r²SCAN+rVV10 run on K2MgCdP2 (Ibam) finished: unit-cell volume (24 atoms) = 597.1 Å³, volume per atom = 24.88 Å³
r²SCAN run on Hf4GaC3 (P63/mmc) finished: cell volume V (Z = 2) = 229.9 Å³
PET-OMat-S (machine-learned potential) run on Y2Rh3Al (R-3m) finished: cell volume V (hexagonal axes, 18 atoms) = 325.2 Å³
GGA-PBEsol run on HfSbTe (Immm) finished: unit-cell volume (12 atoms) = 293.7 Å³, volume per atom = 24.47 Å³
DFT-LDA run on LiNbRuPb (F-43m) finished: unit-cell volume (16 atoms) = 249.5 Å³, volume per atom = 15.59 Å³
HSE run on Sr2CaYMg8Pt4 (Cm) finished: unit cell volume (32 atoms) = 753.4 Å³
mBEEF run on CaTaNbRu3 (I4/mmm) finished: unit-cell volume = 411.6 Å³, number of formula units Z = 4
r²SCAN run on Rh2As (Fm-3m) finished: volume of the unit cell (12 atoms) = 184.3 Å³
r²SCAN run on Nb2Ru5Ir (Pbam) finished: conventional cell volume = 232.8 Å³, number of atoms in the cell = 16
r²SCAN+U run on Cu2SnV3(PO4)6 (P1) finished: unit cell volume = 443.9 Å³, number of formula units Z = 1, volume per atom = 12.33 Å³
r²SCAN run on ordered ZnGa0.75Al0.25 (C2/m) finished: cell volume (16 atoms) = 272.5 Å³
r²SCAN run on B2 YIn (Pm-3m) finished: cell volume (Z = 1) = 52.92 Å³
HSE run on GaSbNAs (Pmn2_1) finished: conventional cell volume (8 atoms) = 156.5 Å³
HSE run on C16 CuAl2 finished: volume of the unit cell = 176.8 Å³, number of formula units Z = 4, volume per atom = 14.73 Å³
GGA-PBEsol run on ScNb2Al4 (I4/mmm) finished: volume of the unit cell = 245.5 Å³, number of formula units Z = 2
SevenNet-0 (machine-learned potential) run on SiGeO4 (P2_1) finished: volume of the conventional unit cell = 373.2 Å³, number of formula units Z = 4, volume per atom = 15.55 Å³
GGA-PBEsol run on Fe2PtNi (Pmmm) finished: volume of the unit cell (4 atoms) = 48.94 Å³
r²SCAN+U+rVV10 run on MnRuO3(SO4) (P-1) finished: cell volume V (80 atoms) = 923.2 Å³
MACE-MPA-0 (machine-learned potential) run on CO2 (C222_1) finished: unit cell volume = 199.7 Å³, number of formula units Z = 8, volume per atom = 8.320 Å³
DFT-LDA run on TiNbO4 (Cmmm) finished: unit cell volume = 128.6 Å³, number of formula units Z = 2, volume per atom = 10.71 Å³
optB88-vdW run on Bi2TeSe (P3m1) finished: cell volume V = 410.9 Å³, number of formula units Z = 3
GGA-PBEsol run on ZnCdAc4O8 (Cmmm) (remark: doubtful: it relaxed to a cell whose proportions differ from the given one's by over 8%) finished: unit cell volume (28 atoms) = 433.7 Å³
r²SCAN run on BaRhSnGe (P4/nmm) finished: unit-cell volume (8 atoms) = 217.0 Å³, volume per atom = 27.13 Å³
SCAN+rVV10 run on TaCoCu4 (F-43m) finished: unit cell volume = 285.5 Å³, number of atoms in the cell = 24
GGA-PBEsol run on NbRhSn (F-43m) finished: unit cell volume = 230.6 Å³, number of formula units Z = 4
HSE run on Fe5Pt (Cmmm) finished: unit-cell volume = 157.2 Å³, number of atoms in the cell = 12
GGA-PBE run on LiGa (Fd-3m) finished: cell volume (16 atoms) = 248.9 Å³
HISS+SOC run on NbV2Sn (Ama2) finished: unit cell volume = 257.2 Å³, number of formula units Z = 4
DFT-LDA run on InGaAl2Sb4 (Cm) finished: volume of the unit cell = 471.8 Å³, number of formula units Z = 2
r²SCAN+rVV10 run on ScGeSb (P4/nmm) finished: unit cell volume (Z = 2) = 128.0 Å³, volume per atom = 21.33 Å³
GGA-PBE run on Cr8Mn4Ge3Si (R-3m) finished: unit cell volume (hexagonal axes) = 609.6 Å³, number of formula units Z = 3
MACE-MPA-0 (machine-learned potential) run on Co3Ni2 (R-3m) finished: unit cell volume (hexagonal axes, Z = 3) = 163.7 Å³